## FeGe2N4 in I-42d
r²SCAN results
magnetic moment: 4.00 μB per formula unit

## Mn2RuGe5 in P-4n2
r²SCAN results
total spin moment: 0.67 μB/formula unit

## TiCrC2 in P6_3/mmc
PBEsol results
net magnetic moment per formula unit: 0.00 μB

## PrHgTl in P6_3/mmc
r²SCAN results
remark: 4f moments left out
net magnetic moment: 0.00 μB/formula unit

## Cr4AgZnO8 in F-43m
HSE06 results
remark: another spin order may be lower
magnetic moment per formula unit: 11.00 μB

## Dy9H11S8 in R-3m
r2SCAN+rVV10 results
remark: 4f moments left out
total spin moment: 0.00 μB per formula unit

## BaV2MoO8 in C2/m
HSE06 results
remark: other calculations of this phase find no net moment
total spin moment per formula unit: 2.00 μB

## Li4BaP2 in R-3m
r²SCAN results
net magnetic moment: 0.00 μB/formula unit